Within r2SCAN, PrC6N9 (Cmcm) is found to have an electron density of states mass of 2.0 m_e, an effective density of conduction states at 300 K of 7e+19 per cm³, a distance to the next conduction band of 0.45 eV, a hole mass of 9.8 m_e, a hole density of states mass of 11 m_e and an effective density of valence states at 300 K of 9.1e+20 per cm³. Within r2SCAN+U, perovskite terbium manganite is found to have an electron density of states mass of 2.2 m_e, an effective density of conduction states at 300 K of 8e+19 per cm³, a distance to the next conduction band of its spin of 0.49 eV, a distance to the conduction bottom of the other spin of 1.91 eV, a hole mass of 2.6 m_e and a hole density of states mass of 2.8 m_e. tetragonal Ba4PbSe5 (I4) was studied in r2SCAN+rVV10, where its electron density of states mass equals 1.1 m_e, its effective density of conduction states at 300 K equals 3e+19 per cm³, its distance to the next conduction band equals 0.34 eV, its hole mass equals 1.8 m_e, its hole density of states mass equals 8.4 m_e and its effective density of valence states at 300 K equals 6.1e+20 per cm³. Within r2SCAN, trigonal Sr3Al2HfO8 (P-3m1) is found to have an electron density of states mass of 0.47 m_e, an effective density of conduction states at 300 K of 8e+18 per cm³, a distance to the next conduction band of 0.60 eV, a hole mass of 5.7 m_e, a hole density of states mass of 7.6 m_e and an effective density of valence states at 300 K of 5.3e+20 per cm³. triclinic C10H20MgO12 (P-1) was studied in r2SCAN+rVV10, where its electron density of states mass equals 3.4 m_e, its effective density of conduction states at 300 K equals 1.6e+20 per cm³, its distance to the next conduction band equals 0.74 eV, its hole mass equals 6.2 m_e, its hole density of states mass equals 5.9 m_e and its effective density of valence states at 300 K equals 3.6e+20 per cm³. Within r2SCAN+rVV10, tetragonal Li2HgCl4 (P-42m) is found to have an electron density of states mass of 0.44 m_e, an effective density of conduction states at 300 K of 7.3e+18 per cm³, a distance to the next conduction band of 3.47 eV, a hole mass of 2.3 m_e, a hole density of states mass of 5.9 m_e and an effective density of valence states at 300 K of 3.6e+20 per cm³. Within r2SCAN+rVV10, triclinic C10H7CuN7O (P-1) is found to have an electron density of states mass of 23 m_e, an effective density of conduction states at 300 K of 2.7e+21 per cm³, a distance to the next conduction band of its spin of 1.86 eV, a hole density of states mass of 16 m_e, an effective density of valence states at 300 K of 1.6e+21 per cm³ and a distance to the next valence band of its spin of 0.12 eV. Within r2SCAN+rVV10, monoclinic PtF4 (platinum tetrafluoride) (P2/c) is found to have an electron density of states mass of 11 m_e, an effective density of conduction states at 300 K of 8.8e+20 per cm³, a distance to the next conduction band of 0.31 eV, a hole mass of 5.6 m_e, a hole density of states mass of 8.0 m_e and an effective density of valence states at 300 K of 5.7e+20 per cm³. Within r2SCAN+rVV10, Cs2NaRhCl6 (Fm-3m) is found to have an electron density of states mass of 1.7 m_e, an effective density of conduction states at 300 K of 5.6e+19 per cm³, a distance to the next conduction band of 0.63 eV, a hole mass of 4.8 m_e, a hole density of states mass of 16 m_e and an effective density of valence states at 300 K of 1.6e+21 per cm³. Within r2SCAN, rhombohedral Na6CuF12 (R-3) is found to have an electron density of states mass of 2.1 m_e, an effective density of conduction states at 300 K of 7.9e+19 per cm³, a distance to the next conduction band of its spin of 0.35 eV, a hole mass of 6.6 m_e, a hole density of states mass of 9.6 m_e and an effective density of valence states at 300 K of 7.5e+20 per cm³. Within r2SCAN+rVV10, C6H20N6O8Pt (P-1) is found to have an electron density of states mass of 8.8 m_e, an effective density of conduction states at 300 K of 6.5e+20 per cm³, a distance to the next conduction band of 0.06 eV, a hole mass of 4.2 m_e, a hole density of states mass of 5.9 m_e and an effective density of valence states at 300 K of 3.6e+20 per cm³. Within r2SCAN+rVV10, monoclinic C14H18CuIN4S2 (C2/c) is found to have an electron density of states mass of 12 m_e, an effective density of conduction states at 300 K of 1.1e+21 per cm³, a distance to the next conduction band of 0.00 eV, a hole density of states mass of 24 m_e, an effective density of valence states at 300 K of 3e+21 per cm³ and a distance to the next valence band of 0.00 eV. Mn2FeTaO6 (R3) was studied in r2SCAN+U, where its electron density of states mass equals 19 m_e, its effective density of conduction states at 300 K equals 2.1e+21 per cm³, its distance to the next conduction band of its spin equals 0.00 eV, its hole mass equals 11 m_e, its hole density of states mass equals 18 m_e and its effective density of valence states at 300 K equals 1.9e+21 per cm³. Within r2SCAN, cubic LaCu4In (F-43m) is found to have an electron density of states mass of 1.3 m_e, an effective density of conduction states at 300 K of 3.9e+19 per cm³, a distance to the next conduction band of 0.00 eV, a hole mass of 0.48 m_e, a hole density of states mass of 1.7 m_e and an effective density of valence states at 300 K of 5.5e+19 per cm³. monoclinic KY(NH2)4 (C2/c) was studied in r2SCAN, where its electron density of states mass equals 0.49 m_e, its effective density of conduction states at 300 K equals 8.7e+18 per cm³, its distance to the next conduction band equals 1.34 eV, its hole mass equals 6.8 m_e, its hole density of states mass equals 12 m_e and its effective density of valence states at 300 K equals 1e+21 per cm³. Within r2SCAN, monoclinic Ce(AsO4)Br (C2/m) is found to have an electron density of states mass of 32 m_e, an effective density of conduction states at 300 K of 4.6e+21 per cm³, a distance to the next conduction band of 0.00 eV, a hole mass of 1.3 m_e, a hole density of states mass of 9.0 m_e and an effective density of valence states at 300 K of 6.8e+20 per cm³.